Calculated properties

Within r²SCAN+rVV10 shifted to the HSE06 gap, orthorhombic KGdHgTe3 (potassium gadolinium mercury telluride) (Cmcm) is found to have a zero-frequency electronic refractive index of 2.77, a high-frequency dielectric constant ε∞ of 7.67, a real refractive index (589 nm) of 3.24, an optical birefringence (λ → ∞) of 0.183, a birefringence (λ = 589 nm) of 0.314 and a direct-transition absorption onset at α = 1 × 10⁴ cm⁻¹ of 1.85 eV.

monoclinic C11H8FN3O (Pc) was studied in r²SCAN+rVV10 shifted to the HSE06 gap, where its zero-frequency electronic refractive index equals 1.84, its high-frequency dielectric constant ε∞ equals 3.38, its real refractive index (589 nm) equals 1.91, its optical birefringence (λ → ∞) equals 0.389, its birefringence (λ = 589 nm) equals 0.462 and its reciprocal dispersive power equals 13.

Within r²SCAN shifted to the HSE06 gap, rhombohedral Mg2AlCr3S8 (magnesium aluminum chromium sulfide) (R-3m) is found to have a zero-frequency electronic refractive index of 2.50, a high-frequency dielectric constant ε∞ of 6.27, a real refractive index (589 nm) of 2.68, an optical birefringence (λ → ∞) of 0.048, a birefringence (λ = 589 nm) of 0.065 and a reciprocal dispersive power of 10.

Within r²SCAN shifted to the HSE06 gap, Cu2InGaS4 (I-4) is found to have a zero-frequency electronic refractive index of 2.62, a high-frequency dielectric constant ε∞ of 6.89, a real refractive index (589 nm) of 2.88, an optical birefringence (λ → ∞) of 0.022, a birefringence (λ = 589 nm) of 0.054 and a direct-transition absorption onset at α = 1 × 10⁴ cm⁻¹ of 1.72 eV.

triclinic C4H18N2O9P2 (P-1) was studied in r²SCAN+rVV10 shifted to the HSE06 gap, where its zero-frequency electronic refractive index equals 1.54, its high-frequency dielectric constant ε∞ equals 2.36, its real refractive index (589 nm) equals 1.55, its optical birefringence (λ → ∞) equals 0.030, its birefringence (λ = 589 nm) equals 0.031 and its reciprocal dispersive power equals 85.

monoclinic C12H8Br2S (Pc) was studied in r²SCAN+rVV10 shifted to the HSE06 gap, where its zero-frequency electronic refractive index equals 2.00, its high-frequency dielectric constant ε∞ equals 3.99, its real refractive index (589 nm) equals 2.15, its optical birefringence (λ → ∞) equals 0.606, its birefringence (λ = 589 nm) equals 0.812 and its reciprocal dispersive power equals 6.7.

monoclinic SrYGaS4 (strontium yttrium gallium sulfide) (P21/m) was studied in r²SCAN shifted to the HSE06 gap, where its zero-frequency electronic refractive index equals 2.30, its high-frequency dielectric constant ε∞ equals 5.28, its real refractive index (589 nm) equals 2.40, its optical birefringence (λ → ∞) equals 0.078, its birefringence (λ = 589 nm) equals 0.080 and its reciprocal dispersive power equals 17.

Within r²SCAN+U shifted to the HSE06 gap, Li4CoO4 (P-1) is found to have a zero-frequency electronic refractive index of 1.96, a high-frequency dielectric constant ε∞ of 3.85, a real refractive index (589 nm) of 2.08, an optical birefringence (λ → ∞) of 0.094, a birefringence (λ = 589 nm) of 0.106 and a reciprocal dispersive power of 8.9.

triclinic Cs4Al2S5 (cesium aluminum sulfide) (P-1) was studied in r²SCAN+rVV10 shifted to the HSE06 gap, where its zero-frequency electronic refractive index equals 1.93, its high-frequency dielectric constant ε∞ equals 3.71, its real refractive index (589 nm) equals 1.98, its optical birefringence (λ → ∞) equals 0.052, its birefringence (λ = 589 nm) equals 0.060 and its reciprocal dispersive power equals 24.

Within r²SCAN shifted to the HSE06 gap, monoclinic Re3HS4 (C2/m) is found to have a zero-frequency electronic refractive index of 3.02, a high-frequency dielectric constant ε∞ of 9.10, a real refractive index (589 nm) of 3.37, an optical birefringence (λ → ∞) of 0.235, a birefringence (λ = 589 nm) of 0.388 and a direct-transition absorption onset at α = 1 × 10⁴ cm⁻¹ of 2.42 eV.

Ba3Co2RuO9 (Cm) was studied in r²SCAN+U shifted to the HSE06 gap, where its zero-frequency electronic refractive index equals 2.36, its high-frequency dielectric constant ε∞ equals 5.56, its real refractive index (589 nm) equals 2.52, its optical birefringence (λ → ∞) equals 0.159, its birefringence (λ = 589 nm) equals 0.220 and its direct-transition absorption onset at α = 1 × 10⁴ cm⁻¹ equals 2.69 eV.

Within r²SCAN+rVV10 shifted to the HSE06 gap, monoclinic Cd3(C4O4)2(OH)2 (C2/m) is found to have a zero-frequency electronic refractive index of 1.90, a high-frequency dielectric constant ε∞ of 3.61, a real refractive index (589 nm) of 1.97, an optical birefringence (λ → ∞) of 0.442, a birefringence (λ = 589 nm) of 0.509 and a reciprocal dispersive power of 17.

Within r²SCAN+U shifted to the HSE06 gap, usovite-type Ba2CaCuCr2F14 is found to have a zero-frequency electronic refractive index of 1.52, a high-frequency dielectric constant ε∞ of 2.33, a real refractive index (589 nm) of 1.53, an optical birefringence (λ → ∞) of 0.008, a birefringence (λ = 589 nm) of 0.008 and a reciprocal dispersive power of 79.

rhombohedral ThZnAsN (R-3m) was studied in r²SCAN shifted to the HSE06 gap, where its zero-frequency electronic refractive index equals 3.17, its high-frequency dielectric constant ε∞ equals 10.0, its real refractive index (589 nm) equals 3.59, its optical birefringence (λ → ∞) equals 0.117, its birefringence (λ = 589 nm) equals 0.126 and its direct-transition absorption onset at α = 1 × 10⁴ cm⁻¹ equals 1.88 eV.

monoclinic LiGaSi2O6 (P21/c) was studied in r²SCAN shifted to the HSE06 gap, where its zero-frequency electronic refractive index equals 1.67, its high-frequency dielectric constant ε∞ equals 2.79, its real refractive index (589 nm) equals 1.68, its optical birefringence (λ → ∞) equals 0.009, its birefringence (λ = 589 nm) equals 0.009 and its reciprocal dispersive power equals 76.

Within r²SCAN shifted to the HSE06 gap, trigonal SrHgZnF6 (strontium mercury zinc fluoride) (P-31c) is found to have a zero-frequency electronic refractive index of 1.52, a high-frequency dielectric constant ε∞ of 2.31, a real refractive index (589 nm) of 1.53, an optical birefringence (λ → ∞) of 0.033, a birefringence (λ = 589 nm) of 0.035 and a reciprocal dispersive power of 59.